Calculated properties

PBEsol predicts that Ag2CuIn (I-4m2) has a density of states within about 0.2 eV of the Fermi level of 0.290 states/eV per atom, a shear modulus (Hill average) of 25.15 GPa, a Young's modulus (Hill average) of 70.22 GPa, an elastic constant C11 of 124.3 GPa, an elastic constant C12 of 104.4 GPa and an elastic constant C13 of 107.5 GPa.